{"compound": "Sr2Au", "space_group": "#58", "method": "PBEsol", "unit cell volume (Z = 2) [Å³]": 238.6}
{"compound": "HfMoNi6", "space_group": "#187", "method": "r²SCAN", "unit cell volume [Å³]": 96.38, "number of atoms in the cell": 8}
{"compound": "Nb2PdC", "space_group": "#166", "method": "HSE06", "unit cell volume (hexagonal axes) [Å³]": 170.4, "number of atoms in the cell": 12, "volume per atom [Å³]": 14.20}
{"compound": "Ta5Nb4Au", "space_group": "#123", "method": "r²SCAN", "unit cell volume (Z = 1) [Å³]": 179.4}
{"compound": "In4Al2P3SbAs2", "space_group": "R3", "method": "PBEsol", "unit cell volume (hexagonal axes, 36 atoms) [Å³]": 927.9, "volume per atom [Å³]": 25.77}
{"compound": "ZrIr2Co", "space_group": "#123", "method": "r²SCAN", "unit cell volume [Å³]": 58.43, "number of formula units Z": 1}
{"compound": "Ba2Pt3CuSn4", "space_group": "#115", "method": "PET-OMat-S (machine-learned potential)", "unit cell volume [Å³]": 247.5, "number of formula units Z": 1, "volume per atom [Å³]": 24.75}
{"compound": "WN", "space_group": "Fm-3m", "method": "PET-OMAD-S (machine-learned potential)", "unit cell volume (Z = 4) [Å³]": 80.32}